| Formula | Symmetry | Method | Result |
|---|---|---|---|
| tetragonal MnCrTcO6 | P4_2nm | r²SCAN+U | cell volume V 179.3 Å³; number of atoms in the cell 18; volume per atom 9.960 Å³ |
| CdHgSe2 | Cm | PBEsol | cell volume V 458.1 Å³; number of formula units Z 4; volume per atom 28.63 Å³ |
| orthorhombic Ba2LaZr3AsO8 | Pmma | r2SCAN | volume of the conventional unit cell (30 atoms) 490.8 Å³ |
| cubic BaNpO3 | Pm-3m | r2SCAN | cell volume V (5 atoms) 87.15 Å³ |
| orthorhombic Bi2CoO4 | Fddd | r2SCAN | volume of the conventional unit cell 851.8 Å³; number of formula units Z 8 |
| cubic ZnSe | Fm-3m | r2SCAN | unit-cell volume (8 atoms) 150.2 Å³ |
| NbAsP | C2/m | r2SCAN | unit cell volume (12 atoms) 207.0 Å³ |
| cubic Fe7Pt | Im-3m | PBEsol | conventional cell volume (16 atoms) 190.5 Å³ |
| trigonal Si16Sb6As32Te9 | P-3 | r²SCAN+rVV10 | volume of the conventional unit cell 1663 Å³; number of formula units Z 1 |
| Zn2SnSeS3 | Cm | M06-SX | volume of the conventional unit cell (Z = 2) 322.8 Å³ |
| monoclinic CaZrGeO5 | C2/c | PBEsol | cell volume V 425.6 Å³; number of atoms in the cell 32 |
| Pd3Au3Ag3InSn5 | R3 | HSE06 | unit cell volume (hexagonal axes) 925.5 Å³; number of formula units Z 3 |
| Bi2NiO4 | P42/mbc | r2SCAN | cell volume 441.0 Å³; number of atoms in the cell 28 |
| orthorhombic WMoGeSi3 | Cmcm | PBEsol | volume of the conventional unit cell 328.7 Å³; number of atoms in the cell 24; volume per atom 13.69 Å³ |
| ZrTaAlC | P-3m1 | revTPSS | cell volume 124.7 Å³; number of formula units Z 2 |
| monoclinic B7Se2 | C2 | r²SCAN+rVV10 | cell volume V (36 atoms) 394.6 Å³ |